DFT results

DFT (r2SCAN) run on YPd5Ge (P4/mmm) finished: absorptive part of the interband relative permittivity at 0.5 eV = 1.5, absorptive part of the interband relative permittivity at 0.75 eV = 8.1, absorptive part of the interband relative permittivity at 1 eV = 16, absorptive part of the interband relative permittivity at 1.25 eV = 28, absorptive part of the interband relative permittivity at 1.5 eV = 28, absorptive part of the interband relative permittivity at 2 eV = 27
DFT (r2SCAN) run on AgIrScY (F-43m) finished: absorptive part of the interband relative permittivity at 3 eV = 9.4, absorptive part of the interband relative permittivity at 5 eV = 10
DFT (r2SCAN) run on Pt4Sc2GeSi (Amm2) finished: absorptive part of the interband relative permittivity at 0.5 eV = 13, absorptive part of the interband relative permittivity at 0.75 eV = 11, absorptive part of the interband relative permittivity at 1 eV = 12, absorptive part of the interband relative permittivity at 1.25 eV = 15, absorptive part of the interband relative permittivity at 1.5 eV = 15, absorptive part of the interband relative permittivity at 2 eV = 21
DFT (r2SCAN) run on Au2CaSrAs2 (P-3m1) finished: absorptive part of the interband relative permittivity at 3 eV = 15, absorptive part of the interband relative permittivity at 5 eV = 6.2
DFT (r2SCAN) run on TlMg2Li (Fm-3m) finished: absorptive part of the interband relative permittivity at 3 eV = 12, absorptive part of the interband relative permittivity at 5 eV = 1.8
DFT (r2SCAN) run on Pt7V (I4/mmm) finished: absorptive part of the interband relative permittivity at 3 eV = 16, absorptive part of the interband relative permittivity at 5 eV = 5.5
DFT (r2SCAN) run on Ta5Si (Cmmm) finished: absorptive part of the interband relative permittivity at 0.5 eV = 79, absorptive part of the interband relative permittivity at 0.75 eV = 60, absorptive part of the interband relative permittivity at 1 eV = 44, absorptive part of the interband relative permittivity at 1.25 eV = 40, absorptive part of the interband relative permittivity at 1.5 eV = 34, absorptive part of the interband relative permittivity at 2 eV = 27
r²SCAN+rVV10 run on Bi2SnSr2 (P4/mbm) finished: absorptive part of the interband relative permittivity at 0.5 eV = 19, absorptive part of the interband relative permittivity at 0.75 eV = 15, absorptive part of the interband relative permittivity at 1 eV = 18, absorptive part of the interband relative permittivity at 1.25 eV = 20, absorptive part of the interband relative permittivity at 1.5 eV = 21, absorptive part of the interband relative permittivity at 2 eV = 14